DFT results

Formula & Space group & Method & Computed electronic band gap [eV] \\
\hline
Cs1 F5 Ga2 O1 & I4_1md, no. 109 & HSE06 & 5.1 \\